Calculations on Ag2 Ba1 Ge1 S3 Te1 (space group P1) with r2SCAN yield a band gap Eg neglecting spin-orbit coupling (r2SCAN) of 0.75 eV.